With HSE06, we obtain for H on N's site in amorphous Si3N4 (mean over sites) (remark: this method failed its lab check in oxides; a learned potential made the glass) a defect U_eff, charge state +1 of -1.10 eV.